Calculated properties

| formula | symmetry | system | theory | result |
|---|---|---|---|---|
| BaMg(CO3)2 | R-3 | self-trapped hole | DFT-r2SCAN | self-trapping energy E$_{ST}$ 0.81 eV; energy level above the valence band maximum 2.06 eV; strain energy of the distorted lattice 1.25 eV; activation energy for hopping 0.32 eV |
| defect chalcopyrite ZnGa$_{2}$S$_{4}$ | - | small hole polaron | DFT-r2SCAN | self-trapping energy E$_{ST}$ 0.10 eV; energy level above the valence band maximum 0.71 eV; strain energy of the distorted lattice 0.61 eV |
| LuAG (Lu$_{3}$Al$_{5}$O$_{12}$) | - | small electron polaron | DFT-r2SCAN | self-trapping energy E$_{ST}$ 0.24 eV; energy level below the conduction band minimum 1.20 eV; strain energy of the distorted lattice 0.96 eV |
| CaWO$_{4}$ | I4$_{1}$/a | small electron polaron | DFT-r2SCAN | self-trapping energy E$_{ST}$ 0.81 eV; energy level below the conduction band minimum 1.87 eV; strain energy of the distorted lattice 1.06 eV; activation energy for hopping 0.31 eV |